First-principles data

We ran DFT-r2SCAN on the titanium niobium nitride Ti7NbN8 in Fm-3m and found that its vibrational entropy (50 K) is 5 J/(mol K), its vibrational entropy (100 K) is 45 J/(mol K), its vibrational entropy (200 K) is 157 J/(mol K), its vibrational entropy (298 K) is 262 J/(mol K), its vibrational entropy (600 K) is 499 J/(mol K) and its vibrational entropy (1000 K) is 693 J/(mol K).